Cl₆MgNaSb (P3̄1c, No. 163) was studied in r²SCAN+rVV10, where its nearest neighbours (Mg–Cl) equals 2.50 Å, its nearest neighbours (Sb–Cl) equals 2.66 Å and its nearest neighbours (Na–Cl) equals 2.80 Å.
Au₃Ca₃Mg₂ (P6₃/mcm, No. 193) was studied in DFT (r2SCAN), where its nearest neighbours (Ca–Au) equals 2.89 Å and its nearest neighbours (Mg–Mg) equals 2.99 Å.